Computed values

Sn₂ZnPd₄Ca in R3̄m / r²SCAN / electrons per atom (filled shells, Sn 5p) 3.1 / band centre from the Fermi level (filled shells, Sn 5p) -3.34 eV
CrCoSi in Pnma / r²SCAN / electrons per atom (filled shells, Cr 3d) 5.1 / band centre from the valence band top (filled shells, Cr 3d) -2.17 eV / electrons per atom (filled shells, Co 3d) 8.0 / band centre from the valence band top (filled shells, Co 3d) -2.12 eV / electrons per atom (filled shells, Si 3p) 3.1 / band centre from the valence band top (filled shells, Si 3p) -4.02 eV
Ga₉Co₂La in P6/mmm / r²SCAN / electrons per atom (filled shells, La 5d) 1.9 / band centre from the Fermi level (filled shells, La 5d) -2.94 eV / electrons per atom (filled shells, La 4f) 0.2 / band centre from the Fermi level (filled shells, La 4f) -1.68 eV / electrons per atom (filled shells, Co 3d) 8.0 / band centre from the Fermi level (filled shells, Co 3d) -2.44 eV
TaLaNaKO₅ in P4/nmm / r²SCAN / electrons per atom (filled shells, Ta 5d) 2.5 / band centre from the valence band top (filled shells, Ta 5d) -3.02 eV / electrons per atom (filled shells, O 2p) 4.9 / band centre from the valence band top (filled shells, O 2p) -1.72 eV
Ag₂K₄AsP in Amm2 / r2SCAN+rVV10 / electrons per atom (filled shells, As 4p) 4.6 / band centre from the valence band top (filled shells, As 4p) -1.04 eV / electrons per atom (filled shells, P 3p) 4.6 / band centre from the valence band top (filled shells, P 3p) -1.11 eV
PdPt15Cu4 in P4/mmm / r²SCAN / electrons per atom (filled shells, Pd 4d) 9.3 / band centre from the Fermi level (filled shells, Pd 4d) -2.79 eV / electrons per atom (filled shells, Pt 5d) 9.0 / band centre from the Fermi level (filled shells, Pt 5d) -3.41 eV / electrons per atom (filled shells, Cu 3d) 9.7 / band centre from the Fermi level (filled shells, Cu 3d) -2.29 eV
BiY₃Se₆ in Cmc2₁ / r2SCAN+rVV10 / electrons per atom (filled shells, Y 4d) 1.8 / electrons per atom (filled shells, Bi 6s) 1.9 / band centre from the valence band top (filled shells, Bi 6s) -10.48 eV / electrons per atom (filled shells, Bi 6p) 2.3 / electrons per atom (filled shells, Se 4p) 4.7 / band centre from the valence band top (filled shells, Se 4p) -2.22 eV
NpBa₂S₄ in Pbam / r2SCAN+rVV10 / electrons per atom (filled shells, Ba 5p) 6.0 / band centre from the valence band top (filled shells, Ba 5p) -12.22 eV / electrons per atom (filled shells, Np 6d) 2.3 / electrons per atom (filled shells, Np 5f) 3.9 / band centre from the valence band top (filled shells, Np 5f) -0.78 eV / electrons per atom (filled shells, S 3p) 5.0
CrP₂S₆ in R3 / r2SCAN+rVV10 / electrons per atom (filled shells, Cr 3d) 4.7 / band centre from the Fermi level (filled shells, Cr 3d) -2.10 eV / electrons per atom (filled shells, P 3p) 2.9 / electrons per atom (filled shells, S 3p) 4.4 / band centre from the Fermi level (filled shells, S 3p) -2.61 eV
Ni₅MgAs₂ in Immm / r²SCAN / electrons per atom (filled shells, Ni 3d) 8.9 / band centre from the Fermi level (filled shells, Ni 3d) -2.08 eV / electrons per atom (filled shells, As 4s) 1.7 / band centre from the Fermi level (filled shells, As 4s) -12.64 eV / electrons per atom (filled shells, As 4p) 4.0 / band centre from the Fermi level (filled shells, As 4p) -5.27 eV
Y2MgAl3 in P63/mmc / r²SCAN / electrons per atom (filled shells, Y 4d) 2.2 / band centre from the Fermi level (filled shells, Y 4d) -1.71 eV / electrons per atom (filled shells, Al 3p) 2.5 / band centre from the Fermi level (filled shells, Al 3p) -2.71 eV
NiBiCaO₅ in P2₁/c / r2SCAN+U / electrons per atom (filled shells, O 2p) 5.0 / band centre from the valence band top (filled shells, O 2p) -2.30 eV
InPdRh₂Sc₄ in R3̄m / r²SCAN / electrons per atom (filled shells, In 5s) 1.3 / band centre from the Fermi level (filled shells, In 5s) -6.25 eV / electrons per atom (filled shells, In 5p) 2.7 / band centre from the Fermi level (filled shells, In 5p) -2.51 eV
Ba₂O₃H₂ in C2/m / r²SCAN / electrons per atom (filled shells, Ba 5p) 5.9 / band centre from the valence band top (filled shells, Ba 5p) -10.97 eV / electrons per atom (filled shells, O 2p) 5.3 / band centre from the valence band top (filled shells, O 2p) -1.80 eV / electrons per atom (filled shells, H 1s) 0.3 / band centre from the valence band top (filled shells, H 1s) -5.22 eV
BiY₄Se₂ in Cmcm / r2SCAN+rVV10 / electrons per atom (filled shells, Se 4p) 4.5 / band centre from the Fermi level (filled shells, Se 4p) -5.17 eV
CaSr₁₂Ba₅ in Cmmm / r²SCAN / electrons per atom (filled shells, Ba 5p) 6.0 / band centre from the Fermi level (filled shells, Ba 5p) -14.69 eV